First-principles data

compound, space group, method, remark, result
LiDyS₂, #166, r2SCAN+rVV10, -, unit cell volume (hexagonal axes) 240.6 Å³; number of formula units Z 3
trirutile Ta₂VO₆, -, r2SCANh, -, unit-cell volume (Z = 2) 207.2 Å³
Mn3FePt12, P4/mmm, DFT-r2SCAN, -, conventional cell volume (16 atoms) 238.1 Å³
MgGe₂Sb₂Se₂, #166, r2SCAN+rVV10, -, "unit cell volume (hexagonal axes, 21 atoms) 575.0 Å³"
Mg₂YFe₂, #139, DFT-PBEsol, -, cell volume (10 atoms) 186.1 Å³
LiGa(PO4)F, P-1, DFT-r2SCAN, -, cell volume 166.6 Å³; number of atoms in the cell 16
MnPtO3, R-3, DFT-r2SCAN, -, "cell volume (hexagonal axes, Z = 6) 339.6 Å³"
KIn₃S₅, #155, r2SCAN+rVV10, -, volume of the unit cell (hexagonal axes) 2960 Å³; number of formula units Z 12
V2O5, Cmmm, DFT-PBE, -, cell volume (Z = 2) 163.8 Å³
ordered KBr₀.₇₅Cl₀.₂₅, #221, PET-MAD-S 1.6 (machine-learned potential), -, cell volume (8 atoms) 279.4 Å³
Zr₇B₃, #164, DFT-r2SCAN, -, conventional cell volume (20 atoms) 350.6 Å³; volume per atom 17.53 Å³
Ga₄AlN₅, #44, DFT-PBEsol, -, cell volume 223.6 Å³; number of formula units Z 2
MnPbCl₆, #146, rev-vdW-DF2, -, volume of the conventional unit cell (hexagonal axes) 613.0 Å³; number of formula units Z 3
sulfur (S), #15, PET-OMAD-S+D3(BJ) (machine-learned potential), doubtful: it relaxed to a cell whose proportions differ from the given one's by over 8%, unit-cell volume (40 atoms) 873.2 Å³
ordered SnAs₀.₅P₀.₅, #160, DFT-HSE06, -, volume of the conventional unit cell (hexagonal axes) 355.6 Å³; number of atoms in the cell 12
Y₂Pt₂In, #127, DFT-r2SCAN, -, conventional cell volume 219.9 Å³; number of formula units Z 2
NiHf, #11, SevenNet-l3i5 (machine-learned potential), doubtful, unit cell volume (Z = 2) 64.74 Å³
Lu₂CuN₃, #71, DFT-PBEsol, -, unit cell volume (12 atoms) 140.2 Å³
(S2N2)(SF2)2, C2/m, r2SCAN+D4, -, cell volume V (Z = 2) 400.6 Å³
CrNiAs, #189, DFT-r2SCAN, -, unit-cell volume 121.3 Å³; number of formula units Z 3
elpasolite Cs₂KInF₆, #225, DFT-r2SCAN, -, cell volume V 794.7 Å³; number of formula units Z 4; volume per atom 19.87 Å³
CdPb₄S₅, #139, DFT-PBEsol, -, unit cell volume (Z = 2) 494.3 Å³
Pb3MgSnS5, R3m, DFT-PBEsol, -, "conventional cell volume (hexagonal axes, Z = 3) 709.9 Å³"
In₈Te₂Se₃S₃, #156, PBEsol+D3(BJ), -, cell volume 439.0 Å³; number of formula units Z 1; volume per atom 27.43 Å³
TlAgAlF₅, #38, DFT-r2SCAN, -, cell volume (32 atoms) 503.4 Å³
NbV₄Co₅, #123, DFT-r2SCAN, -, conventional cell volume 119.2 Å³; number of formula units Z 1
YOsIrB2, Fdd2, DFT-PBE, -, cell volume V (Z = 8) 590.0 Å³; volume per atom 14.75 Å³
Ca₅Al₆V₄O₂₄, #98, DFT-HSE06, -, conventional cell volume (Z = 4) 1780 Å³; volume per atom 11.41 Å³
bcc lanthanum, -, LAK, -, volume of the conventional unit cell 86.11 Å³; number of atoms in the cell 2
PtCo₂Al, #119, DFT-PBEsol, -, conventional cell volume (8 atoms) 98.19 Å³
VO, R-3, DFT-r2SCAN, -, unit cell volume (hexagonal axes) 370.4 Å³; number of atoms in the cell 36
Na2InScS4, P-3m1, DFT-HSE06, -, unit-cell volume 166.5 Å³; number of formula units Z 1